DFT results

PET-MAD-S 1.6 (machine-learned potential) gives W3MoO12 (P4/mmm) a unit cell volume of 218.5 Å³ and a number of atoms in the cell of 16. MACE-MPA-0 (machine-learned potential) gives VNbO4 (Cmmm) a unit cell volume (12 atoms) of 139.7 Å³ and a volume per atom of 11.64 Å³. r2SCAN+rVV10 predicts that Cu<sub>6</sub>InP<sub>3</sub> (R3m, rhombohedral) has a unit cell volume (hexagonal axes, 30 atoms) of 443.1 Å³. RPBE gives phenacite-type Li<sub>2</sub>MoO<sub>4</sub> a volume of the unit cell (hexagonal axes) of 1865 Å³, a number of formula units Z of 18 and a volume per atom of 14.80 Å³.